DFT-PBEsol predicts that HfSi3O8 [P2/m] has a cell volume of 107.3 Å³, a number of formula units Z of 1 and a volume per atom of 8.940 Å³. r2SCAN+rVV10 gives BeAlAsTe [#156] a cell volume of 90.72 Å³ and a number of atoms in the cell of 4. RPBE predicts that B2 ZrCo has a cell volume of 33.52 Å³ and a number of formula units Z of 1. DFT-r2SCAN predicts that Ni2Si3B [R3m] has a cell volume (hexagonal axes, 18 atoms) of 211.1 Å³. DFT-PBEsol gives In3P2As [#44] a cell volume (12 atoms) of 314.9 Å³. DFT-r2SCAN predicts that Hf4NiZn3 [#123] has a cell volume (8 atoms) of 137.7 Å³. PET-OMat-S+D3(BJ) (machine-learned potential) predicts that AuAlSeS [#28] has a cell volume (Z = 2) of 185.6 Å³. DFT-PBEsol gives Zr2CoSi3 [#194] a cell volume (12 atoms) of 171.2 Å³. DFT (LDA) predicts that Y4SnPTe2 [#74] has a cell volume (Z = 4) of 836.7 Å³. DFT-r2SCAN gives Mn3Ga [#225] a cell volume of 233.4 Å³ and a number of formula units Z of 4. PET-MAD-S 1.6 (machine-learned potential) gives AlGaN2 [#156] a cell volume (4 atoms) of 43.62 Å³. PET-OMAD-S+D3(BJ) (machine-learned potential) gives Ge3Si3N8 [#6] a cell volume of 157.6 Å³ and a number of atoms in the cell of 14.